CH₅B₉Br₅Cs [No. 129] by r2SCAN+rVV10 → energy spacing of the two uppermost valence bands 0.00 eV
La2Ag3Al4Sn [P-4m2] by r2SCAN → ratio of absorption cross-section to particle volume for a small sphere suspended in water at wavelengths of 400 to 700 nm 15 μm²/μm³, ratio of absorption cross-section to particle volume for a small sphere suspended in water at wavelengths of 700 to 1350 nm 6.0 μm²/μm³
Sr2CaBN3 [P4/mmm] by r2SCAN + spin-orbit coupling → intrinsic Seebeck coefficient along the c axis at 900 K -782 μV K⁻¹
ZnSe/In₀.₃₁₂₅Al₀.₆₈₇₅As₀.₅P₀.₅ heterojunction, coherently strained to (110)-oriented GaAs by HSE06 + spin-orbit coupling → Ev(ZnSe) - Ev(In₀.₃₁₂₅Al₀.₆₈₇₅As₀.₅P₀.₅) -0.493 eV, computed band gap Eg of ZnSe 2.318 eV, computed band gap Eg of In₀.₃₁₂₅Al₀.₆₈₇₅As₀.₅P₀.₅ 1.912 eV